DFT results

lead zirconium nitride (Pb2Zr9N8) [P-3m1, No. 164] by DFT (r2SCAN) => net moment 0.00 μB/formula unit
cerium thorium oxide (CeTh3O8) [Cmmm, No. 65] by DFT (r2SCAN) => net moment 0.00 μB/formula unit